DFT results

| Formula | Symmetry | Case | Theory | Remark | Result |
|---|---|---|---|---|---|
| Sr3SbBO3 | P63/mmc | Sb vacancy | r2SCAN with HSE06 band edges | - | (2+/1+) thermodynamic transition level above the valence band edge 0.83 eV; (2+/1+) thermodynamic transition level below the conduction band edge 2.10 eV; (1+/0) thermodynamic transition level above the valence band edge 2.41 eV; (1+/0) thermodynamic transition level below the conduction band edge 0.52 eV; (0/1−) thermodynamic transition level above the valence band edge 2.77 eV; (0/1−) thermodynamic transition level below the conduction band edge 0.15 eV |
| Sr2AgSn5 | I4mm | - | r2SCAN | - | electric field gradient Vzz at Sr 0.40 ×10²¹ V/m²; (Vxx − Vyy)/Vzz at the Sr site 0.05; magnitude of e²qQ/h at the Sr site 2.99 MHz; position of the highest-frequency peak in the strontium NQR spectrum 0.497 MHz; electric field gradient Vzz at Ag 9.80 ×10²¹ V/m²; (Vxx − Vyy)/Vzz at the Ag site 0.00 |
| MoWV4 | F-43m | - | HSE06 | - | lowest zone-centre optic mode frequency (negative when imaginary) 170.6 cm⁻¹ |
| tetragonal Ir2NiO6 (100) | P4_2/mnm, #136 | film 4.4 angstroms in thickness | r2SCAN | - | surface formation energy 1.9 J m⁻² |
| non-crystalline Cu59Zr41 (at.%) | - | - | r2SCAN | a learned potential made the glass; not converged | thermopower S at T = 300 K 1.9 μV/K |
| RaBiO2Br | Cmcm | - | HSE06 | - | theoretical Eg 4.1 eV |
| tetragonal BiSF | P4/nmm, #129 | - | B3PW91 | - | volume per atom 18 Å³ per atom |
| CeVO4 | I41/amd | - | r2SCAN0 | - | isotropic shear modulus 40.3 GPa; Young's modulus (isotropic average) 109 GPa; polycrystalline Poisson's ratio ν 0.355; c11 218 GPa; c12 39.3 GPa; c13 82.6 GPa |
| cubic ordered Cd0.25Zn0.75S | P-43m, #215 | - | r2SCAN | - | shear modulus G 29.0 GPa; Young modulus 76.7 GPa; Poisson's ratio (μ) 0.33; density 4.33 g/cc; bulk modulus under hydrostatic loading 73.2 GPa; universal anisotropy index A^U 0.87 |
| orthorhombic Ca2CuSi3 | Fmmm, #69 | - | r2SCAN | - | unscreened free-electron (Drude) plasma energy 2.04 eV; minimum unscreened plasma energy over polarizations 1.60 eV; lowest plasmon energy 14.17 eV; solar absorptivity of the opaque material 58 %; light transmittance τv of a 10 nm layer 27 %; width of the hyperbolic frequency range 0.00 eV |
| K2Cd3O4 | C2/c | - | r2SCAN | - | formation energy per atom -1.3 eV atom⁻¹ |
| rhombohedral Tm6UO12 | R-3, #148 | N substitutional on O (N_O), 18f site at (0.03, 0.2, 0.89), most favorable growth conditions for the defect | r2SCAN with HSE06 band edges | further charges may be stable | formation energy (charge +3, Fermi level at VBM) -0.51 eV; formation energy (charge +2, Fermi level at VBM) 0.39 eV; formation energy (charge +1, Fermi level at VBM) 1.82 eV; formation energy (charge 0, Fermi level at VBM) 3.17 eV; formation energy (charge -1, Fermi level at VBM) 4.79 eV |
| tetragonal Na4TiS4 | P-42_1c, #114 | - | r2SCAN | - | magnitude of e²qQ/h at the Ti site 10.2 MHz; position of the highest-frequency peak in the titanium NQR spectrum 2.18 MHz; electric field gradient Vzz at S 1.24 ×10²¹ V/m²; (Vxx − Vyy)/Vzz at the S site 0.65; magnitude of e²qQ/h at the S site 2.08 MHz; position of the highest-frequency peak in the sulfur NQR spectrum 1.11 MHz |
| cubic Cd3BeS4 | P-43m, #215 | N substitutional on S (N_S), defect formation energy minimized over growth conditions | r2SCAN with HSE06 band edges | further charges may be stable | formation energy for EF in the middle of the band gap 2.88 eV |
| Ru (10-10) (P6_3/mmc)/CaAl4O7 (100) (C2/c) interface | - | - | r2SCAN+rVV10 | - | closest atomic contact across the interface 1.98 Å; interface dipole barrier 1.70 eV |
| LuAs2P | Pm | - | PET-OMat-S (machine-learned potential) | without LO-TO splitting | highest-frequency Γ mode without LO–TO splitting 322 cm⁻¹ |
| triclinic C6H8Na2O11S2 | P-1, #2 | - | HSE06 | - | theoretical direct gap Eg^dir 4.46 eV; theoretical Eg^SOC 4.31 eV |
| rhombohedral ordered CaGa0.5Al1.5 | R-3m, #166 | - | r2SCAN | - | bulk modulus B 60 GPa |
| chalcopyrite AgGaS2 | I-42d | S on Ga's site | r2SCAN with HSE06 band edges | - | zero-phonon line for electron capture in charge state 0 1.13 eV; relaxation energy for electron capture in charge state 0 0.23 eV; average phonon energy ⟨ħω⟩ for electron trapping at a defect of charge 0 29 meV; classical electron capture barrier for charge state 0 0.91 eV; Eem (radiative e⁻ capture, initial charge 0) 0.91 eV; PL FWHM (300 K, electron capture, initial charge 0) 0.27 eV |
| tetragonal B3N2P | I-4m2, #119 | +1.5% [100] uniaxial strain | GFN1-xTB (tight binding) | - | lowest zone-centre optic mode frequency (negative when imaginary) 327.7 cm⁻¹ |
| tetragonal Ga2TeSe4 | I4/m, #87 | - | r2SCAN+rVV10 shifted to the HSE06 gap | - | index of refraction at 589 nm for light polarized perpendicular to the c-axis 3.84; refractive index along the c axis at 589 nm 2.86 |
| tetragonal Ru2TaGe | I4/mmm, #139 | - | r2SCAN | - | average interband contribution to Im(ε) in the 800–2500 nm range 6.1 |
| rhombohedral LiSrP | R-3m, #166 | - | LDA | doubtful: it includes the strain energy of another functional's geometry | formation energy per atom -0.9 eV atom⁻¹ |
| hexagonal AgGa3Al | P6_3mc, #186 | - | r2SCAN | - | volume per atom 17 Å³ per atom |